Calculated properties

monoclinic Rb<sub>2</sub>K<sub>3</sub>BaBr<sub>6</sub> (C2/m, No. 12) by r2SCAN+rVV10 → average Bader charge of Rb 0.81 e, average Bader charge of K 0.83 e, average Bader charge of Ba 1.20 e, average Bader charge of Br -0.88 e
cubic W<sub>2</sub>CrMn (Fm-3m, No. 225) by HSE06 hybrid DFT (remark: without LO-TO splitting) → highest optical phonon frequency at Γ 337 cm⁻¹
cubic W<sub>3</sub>Mo (Fm-3m, No. 225) by Ziman's formula (on r2SCAN's electron-phonon coupling, with PBEsol's spin-orbit correction) → phonon-limited TCR at 300 K (r2SCAN, including any SOC correction) 0.373 % per K
orthorhombic RhIr<sub>5</sub>Al<sub>6</sub> (Cmmm, No. 65) by r2SCAN meta-GGA → Rh-4d N(E<sub>F</sub>) per eV per Rh atom 0.49, Ir-5d N(E<sub>F</sub>) per eV per Ir atom 0.30, Al-3p N(E<sub>F</sub>) per eV per Al atom 0.082
monoclinic KCuMnBr<sub>5</sub> (C2/c, No. 15) by r2SCAN+U+rVV10 → intraband plasma frequency 0.31 eV, r.m.s. Fermi speed 1.38 ×10⁵ m/s, figure of merit ρ<sub>0λ</sub> 786 ×10⁻¹⁶ Ω m², minimum unscreened plasma frequency 0.17 eV, max. plasma freq. 0.44 eV, product of resistivity and electron mean free path along the most favourable axis 428 ×10⁻¹⁶ Ω m²
monoclinic Sc<sub>2</sub>Hf<sub>3</sub>NbN<sub>6</sub> (C2/m, No. 12) by r2SCAN meta-GGA → average Bader charge of Sc 1.78 e, average Bader charge of Hf 2.16 e, average Bader charge of Nb 1.60 e, average Bader charge of N -1.94 e
monoclinic K<sub>2</sub>Cu<sub>2</sub>PuSe<sub>4</sub> (C2/m, No. 12) by r2SCAN+rVV10 → DOS effective mass m<sub>d</sub>* of the conduction band 8.9 m₀, 300 K effective density of conduction-band states N<sub>C</sub> 6.7e+20 cm⁻³, energy offset of the next same-spin conduction band 0.03 eV, effective mass of a hole (m*<sub>h</sub>) 1.4 m₀, density of states effective mass of holes 3.3 m₀, hole effective density of states (Nv) at 300 K 1.5e+20 cm⁻³
monoclinic Y<sub>5</sub>TaN<sub>6</sub> (C2/m, No. 12) by r2SCAN meta-GGA → visible light transmittance of a 10 nm film 90 %, width of the hyperbolic frequency range 0.00 eV, mean imaginary part of the interband dielectric function from 800 to 2500 nm 6.4
Ni5SnSi (P4/mmm) by r2SCAN meta-GGA → main component V<sub>zz</sub> of the EFG tensor at Sn -2.06 ×10²¹ V/m², (V<sub>xx</sub> − V<sub>yy</sub>)/V<sub>zz</sub> at the Sn site 0.00, main component V<sub>zz</sub> of the EFG tensor at Si 0.88 ×10²¹ V/m², (V<sub>xx</sub> − V<sub>yy</sub>)/V<sub>zz</sub> at the Si site 0.00
cubic V<sub>5</sub>Mn<sub>7</sub>Fe<sub>4</sub> (P-43m, No. 215) by r2SCAN meta-GGA → mass per unit volume 6.66 g cm⁻³, energy relative to competing phases 100 meV/atom, energy of cohesion 4.09 eV/atom, DOS at the Fermi level 0.80 per eV per atom
rhombohedral CoBO<sub>3</sub> (R-3c, No. 167), F<sub>O</sub>, in equilibrium with the competing phases the host would decompose into by r2SCAN with HSE06 band edges → formation energy at the VBM for charge state +1 -0.22 eV, formation energy at the VBM for charge state 0 1.42 eV
monoclinic Cs<sub>2</sub>SrSn<sub>2</sub>Se<sub>4</sub> (C2/m, No. 12) by SG4 → volume 34 Å3/atom
trigonal K<sub>2</sub>Hg<sub>7</sub> (P-3m1, No. 164) by r2SCAN+rVV10 → mass per unit volume 9.77 g cm⁻³, energy of cohesion 1.02 eV/atom, DOS at the Fermi level 0.321 per eV per atom
ZnGeAsP (Cc), temperature: 300, bands: hse06, carriers: holes, doping: 19 by strained cells' levels (r2SCAN, without spin-orbit coupling) → hole deformation potential Ξ<sub>h</sub> 1.7 eV
orthorhombic ErMn<sub>2</sub>O<sub>5</sub> (Pbam, No. 55), temp. 300 K by r2SCAN+U → 50% quantile of the κ<sub>L</sub>-weighted phonon frequency distribution for a 100 nm grain size 78 cm⁻¹, 90% quantile of the κ<sub>L</sub>-weighted phonon frequency distribution for a 100 nm grain size 289 cm⁻¹
La2CoRh3As4 (P-4m2) by r2SCAN meta-GGA → ρλ along the worst axis 55.1 ×10⁻¹⁶ Ω m²